Simulation summary

Task: estimate the vdW-DF3-opt2 result for As1 Au4 Ca4 P3 [Imm2].
Answer: cell volume V 503.7 Å³, number of formula units Z 2 and volume per atom 20.99 Å³

Q: What does SCAN+rVV10 give for Li3PO4 [P-43m]?
A: The cell volume V (Z = 1) is 119.1 Å³.

Q: What does DFT-PBEsol give for Fe1 O3 Sc1 [R3c]?
A: The cell volume V (hexagonal axes, 30 atoms) is 293.3 Å³.

Task: estimate the DFT-HSE06 result for Ba2BiTaO6 [R-3].
Answer: cell volume V (hexagonal axes, Z = 3) 470.3 Å³ and volume per atom 15.68 Å³